Task: estimate the BEEF-vdW result for HfRh (Pm-3m).
Answer: unit cell volume 35.24 Å³, number of atoms in the cell 2 and volume per atom 17.62 Å³

Q: What does r²SCAN give for TaWC2 (Pmm2)?
A: The unit cell volume is 43.92 Å³ and the number of atoms in the cell is 4.

Task: estimate the BEEF-vdW result for LiScCu4 (F-43m).
Answer: unit cell volume 350.9 Å³, number of formula units Z 4 and volume per atom 14.62 Å³

Q: What does HSE06 give for Ba3BiAsS8 (P3m1)?
A: The unit cell volume (13 atoms) is 372.1 Å³.

Q: What does r²SCAN give for La4Co5Ru (C2/m)?
A: The unit cell volume (Z = 2) is 404.8 Å³.

Task: estimate the HSE06 result for CdPbAsSb (Cm).
Answer: unit cell volume (8 atoms) 263.8 Å³

Task: estimate the vdW-DF-cx result for SrCd2PSb (P3m1).
Answer: unit cell volume 134.1 Å³ and number of formula units Z 1

Task: estimate the r²SCAN result for Zr2AlN MAX phase.
Answer: unit cell volume 131.1 Å³, number of formula units Z 2 and volume per atom 16.39 Å³

Task: estimate the PET-MAD-S 1.6 (machine-learned potential) result for K2LiVS4 (Fddd).
Answer: unit cell volume 1645 Å³ and number of atoms in the cell 64

Q: What does PET-OMat-S (machine-learned potential) give for NbAu6Ni (P4/mmm)?
A: The unit cell volume (Z = 1) is 137.1 Å³ and the volume per atom is 17.14 Å³.

Task: estimate the PBE result for potassium yttrium tetrafluoride (KYF4) (R-3m).
Answer: unit cell volume (hexagonal axes, Z = 3) 296.7 Å³ and volume per atom 16.48 Å³

Task: estimate the rigid-ion Morse (force field) result for Si3GeO8 (C2).
Answer: unit cell volume 347.7 Å³ and number of formula units Z 2

Task: estimate the PBEsol result for TiCu (P-6m2).
Answer: unit cell volume 27.59 Å³ and number of formula units Z 1

Task: estimate the r²SCAN+rVV10 result for Fr2NiP2 (Cmcm).
Answer: unit cell volume (Z = 4) 613.6 Å³

Q: What does r²SCAN give for CoNi (Pmma)?
A: The unit cell volume (4 atoms) is 42.52 Å³.

Task: estimate the CHGNet 0.3.0 (machine-learned potential) result for Co4CuAl5 (R-3m).
Answer: unit cell volume (hexagonal axes, Z = 3) 356.1 Å³

Q: What does r²SCAN+rVV10 give for Ni2MoS5 (P3m1)?
A: The unit cell volume (64 atoms) is 1057 Å³ and the volume per atom is 16.52 Å³.

Q: What does PBEsol give for MgPt2Si2 (Cmcm)?
A: The unit cell volume is 326.3 Å³, the number of formula units Z is 4 and the volume per atom is 16.31 Å³.

Q: What does PET-OMat-S (machine-learned potential) give for La3Zn2Si (Cmmm)?
A: The unit cell volume is 315.1 Å³ and the number of formula units Z is 2.

Q: What does PBEsol give for HoNiCu4 (P-6m2)?
A: The unit cell volume (Z = 1) is 82.80 Å³.

Q: What does r²SCAN+D3(BJ) give for MgPb (P4/mmm) (remark: doubtful: it relaxed to a cell whose proportions differ from the given one's by over 8%)?
A: The unit cell volume is 49.81 Å³ and the number of atoms in the cell is 2.

Task: estimate the PBEsol result for Be2Sn2P3Sb (C2).
Answer: unit cell volume 340.7 Å³, number of atoms in the cell 16 and volume per atom 21.29 Å³

Task: estimate the r²SCAN result for AcRu4P12 (Im-3).
Answer: unit cell volume 534.8 Å³ and number of atoms in the cell 34

Q: What does r²SCAN+rVV10 give for germanium (Ge) (P6122)?
A: The unit cell volume is 146.3 Å³, the number of atoms in the cell is 6 and the volume per atom is 24.39 Å³.

Task: estimate the PBEsol result for HgZnSeTe (Amm2).
Answer: unit cell volume 198.8 Å³, number of atoms in the cell 8 and volume per atom 24.85 Å³

Task: estimate the SevenNet-0 (machine-learned potential) result for WCrN2 (P-3m1).
Answer: unit cell volume (Z = 1) 37.56 Å³

Task: estimate the PBEsol result for TaWNb2Si4Sb4 (I4mm).
Answer: unit cell volume (Z = 2) 424.4 Å³ and volume per atom 17.68 Å³

Task: estimate the PBE result for Li4LaBi3 (P4/mmm).
Answer: unit cell volume 202.6 Å³, number of atoms in the cell 8 and volume per atom 25.33 Å³

Task: estimate the PBEsol result for K2YBiS4 (P2/m).
Answer: unit cell volume 206.7 Å³ and number of atoms in the cell 8

Task: estimate the LDA result for Mg5HgS6 (P3m1).
Answer: unit cell volume (12 atoms) 274.1 Å³

Task: estimate the rSCAN result for Zn2TeS (P-4m2).
Answer: unit cell volume 95.26 Å³ and number of formula units Z 1

Task: estimate the PBEsol result for GdAgO2 (R-3m).
Answer: unit cell volume (hexagonal axes, 12 atoms) 201.9 Å³